Computed values

| formula | space group | case | method | remark | result |
|---|---|---|---|---|---|
| Ba2PdCu3Sn4 | #115 | - | r²SCAN | - | mean atoms-in-molecules (AIM) charge on Ba 1.25 e; mean atoms-in-molecules (AIM) charge on Pd -0.77 e; mean atoms-in-molecules (AIM) charge on Cu -0.36 e; mean atoms-in-molecules (AIM) charge on Sn -0.16 e |
| μ-Nb7Fe6 | - | - | r²SCAN | - | shear modulus 79 GPa; modulus of elasticity in tension 206 GPa |
| Mg2VSbO6 | #146 | - | r²SCAN | - | root-mean-square displacement of Mg along one axis at 0 K 0.049 angstrom; root-mean-square displacement of V along one axis at 0 K 0.037 angstrom; root-mean-square displacement of Sb along one axis at 0 K 0.028 angstrom; root-mean-square displacement of O along one axis at 0 K 0.052 angstrom |
| Na2Co(NO3)4 | #14 | - | r2SCAN+U | - | average Bader volume of Na 8.8 Å^3; average Bader volume of Co 10.0 Å^3; average Bader volume of N 5.8 Å^3; average Bader volume of O 15.4 Å^3 |
| CsCl-type TiZn | - | - | PBEsol | - | calculated electronic band gap 0.00 eV |
| MgS2O6F2 (magnesium fluorosulfate) | #147 | valence-band holes | HSE06 + SOC | The holes are so heavy that they may hop rather than move in bands, which the calculation assumes | S at carrier concentration 1e+18 cm⁻³ and T = 900 K 912 uV/K; S at carrier concentration 1e+19 cm⁻³ and T = 900 K 714 uV/K; S at carrier concentration 1e+20 cm⁻³ and T = 900 K 515 uV/K; S at carrier concentration 1e+21 cm⁻³ and T = 900 K 315 uV/K |
| LaHfP2 | #166 | with the lattice vectors of SrHfP2 | r²SCAN | - | mean density of states in a window of roughly ±0.2 eV centred on EF 0.370 states/eV per atom; average vF 6.606 10⁵ m/s; direction-averaged ωp 4.725 eV; basal-plane Drude plasma energy ħω_p 4.834 eV; ħω_p,c 4.499 eV; directionally averaged resistivity–mean free path product 16.10 10⁻¹⁶ Ω m² |
| LuScTe2BrCl | Pmm2 | -1.5% biaxial strain in the (001) plane | rVV10 | - | V/N 30.8 Å3/atom |
| SrCaAu2Sb2 | #164 | - | r2SCAN+rVV10 | - | V/N 26.3 Å3/atom |
| LiCeEuSe3 | #63 | - | r2SCAN+rVV10 | - | magnetic moment 1.33 μB per atom |
| Rb2Cd2PdCl8 | #12 | - | r2SCAN+rVV10 | - | conduction-band effective mass 3.30 m₀ |
| AuTa2S6 | #12 | - | r2SCAN+rVV10 | - | imaginary part of the dielectric constant due to interband transitions at 0.5 eV 12; imaginary part of the dielectric constant due to interband transitions at 0.75 eV 14; imaginary part of the dielectric constant due to interband transitions at 1 eV 8.5; imaginary part of the dielectric constant due to interband transitions at 1.25 eV 5.3; imaginary part of the dielectric constant due to interband transitions at 1.5 eV 6.4; imaginary part of the dielectric constant due to interband transitions at 2 eV 3.9 |
| alpha-thorium(IV) silicate | - | - | r²SCAN | - | max. polar LO freq. 1038 cm-1 |
| AgZnGaAl2 | I4mm | on the lattice of MgZnGaAl2 | PBEsol+D3 | - | mean density of states in a window of roughly ±0.2 eV centred on EF 0.308 states/eV per atom |
| Sr3InAs3 | #62 | - | r2SCAN+rVV10 | - | elastic stiffness C11 64.4 GPa; elastic stiffness C12 29.9 GPa; elastic stiffness C13 26.0 GPa; elastic stiffness C22 93.8 GPa; elastic stiffness C23 26.4 GPa; elastic stiffness C33 64.3 GPa |
| La5MgCu4 | #123 | - | r²SCAN | - | La–Cu nearest-neighbor distance 3.10 angstrom; La–Mg nearest-neighbor distance 3.51 angstrom |
| LaSc2Zn3 | P4/mmm | - | r²SCAN | - | V/N 20.8 Å3/atom |
| NbP(101)/cubic CdSe(110) interface | - | - | r2SCAN+rVV10 | - | minimum atom–atom distance between film and substrate 2.58 angstrom; dipole-induced potential shift at the interface 0.0650 eV |
| ZnIn2Te2S2 | P1 | - | r2SCAN+rVV10 | - | B0 37 GPa |
| glassy 83SiO2–17CaO (mol%) | - | - | r2SCAN+rVV10 | a learned potential made the glass | Cahill-Pohl minimum thermal conductivity at 300 K 1.0 W/m-K; Cahill-Pohl minimum thermal conductivity at high temperature 1.1 W/m-K; P-wave velocity VP 5.52 km s⁻¹; transverse sound speed cT 3.28 km s⁻¹ |
| Cs3Hg2F9 | #164 | - | r2SCAN shifted to the HSE06 gap | - | zero-frequency electronic refractive index 3.65; clamped-ion dielectric permittivity ε(∞) 13.3; real part of the complex refractive index at 589 nm 0.68; static electronic birefringence 1.194; Δn(589 nm) 0.366; E_onset (direct absorption, α = 1/μm) 0.47 eV |
| Pd4Cu5 | Immm | - | r²SCAN | - | L* value 82; color coordinate a* 2; CIELAB yellow-blue coordinate b* 5; CIELAB chroma 5 |
| Sc4GeS3 | Pmmm | spin-orbit: if heavy | r2SCAN with the coupling to phonons | - | Sommerfeld coefficient γ (r2SCAN, SOC-corrected where applicable) 9.56 mJ/(mol K²) |
| NbFe5 | F-43m | - | r²SCAN | - | magnetization 1.74 T; degree of spin polarisation at the Fermi energy -23 % |